Within LDA, Si substituting for Mg in rock-salt MgSe (space group Fm-3m) (1 in 27) (remark: doubtful: it includes the strain energy of another functional's geometry) is found to have a ΔE_sub of 2.75 eV.

Within HSE06, Ge replacing Al (Ge(Al)) in Al2Hf6Pt (space group P-62m, no. 189) (on 1 of 6 sublattice sites) is found to have a ΔE_sub of -0.74 eV.